First-principles data

| Compound | Symmetry | System | Functional | Remark | Result |
|---|---|---|---|---|---|
| Pnma Ir2Si(010) on R-3c Al2O3(11-23) | - | - | r2SCAN+rVV10 | - | shortest distance across 1.76 Å; interface dipole 1.51 eV |
| double perovskite lanthanum zinc titanate | - | Zn antisite on the Ti site (ZnTi) | r2SCAN with HSE06 band edges | - | unpaired electrons (charge 0) 2; unpaired electrons (charge -1) 1; unpaired electrons (charge -2) 0.00 |
| TiNbCAs | P63mc | - | HSE12+SOC | - | density of states within about 0.2 eV of the Fermi level 0.172 states/eV per atom |
| Al2SbAs | P-4m2 | neutral As vacancy, As-rich | r2SCAN+rVV10 | - | unrelaxed formation energy 4.80 eV |
| TiMn6Al6 | Imm2 | - | DFT-r2SCAN | - | formation energy -0.22 eV/atom |
| Ba<sub>3</sub>GaAs (barium gallium arsenide) | C2/m, No. 12 | - | r2SCAN+rVV10 | elastically unstable | elastic constant (C44) 13.0 GPa; elastic constant (C55) 13.4 GPa; elastic constant (C66) 1.9 GPa; elastic constant (C15) -7.3 GPa; elastic constant (C25) -1.9 GPa; elastic constant (C35) -2.3 GPa |
| BaZr<sub>3</sub>N<sub>4</sub> (barium zirconium nitride) | P6<sub>3</sub>/mmc, No. 194 | - | DFT-r2SCAN | - | interband ε2 (0.5 eV) 14; interband ε2 (0.75 eV) 24; interband ε2 (1 eV) 20; interband ε2 (1.25 eV) 11; interband ε2 (1.5 eV) 5.5; interband ε2 (2 eV) 1.3 |
| Ca<sub>3</sub>Ir<sub>8</sub>B<sub>6</sub> (calcium iridium boride) | Fmmm, No. 69 | - | DFT-r2SCAN | - | mean Bader basin volume (Ca) 12.3 Å³; mean Bader basin volume (Ir) 18.6 Å³; mean Bader basin volume (B) 7.5 Å³ |